Simulation summary

[r2SCAN] Sc2AlF9 [P-3m1]: highest zone-center phonon frequency of the computed cell = 698.8 1/cm, ΔE_mix vs. Pm-3m AlF3 and Pm-3m ScF3 = -0.614 meV atom⁻¹
[r²SCAN+rVV10] TlICl [I4/mmm]: me* = 0.70 m_e
[r2SCAN] CaMg30ZnO32 [P4/mmm]: avg. Bader charge (Ca) = 1.47 e, avg. Bader charge (Mg) = 1.74 e, avg. Bader charge (Zn) = 1.29 e, avg. Bader charge (O) = -1.72 e
[r2SCAN] Na6PtF12 [P-1]: Pt 5d orbital occupancy per atom = 7.4, centroid of the occupied Pt 5d PDOS (E_VBM = 0) = -3.00 eV, F 2p orbital occupancy per atom = 5.6, centroid of the occupied F 2p PDOS (E_VBM = 0) = -2.46 eV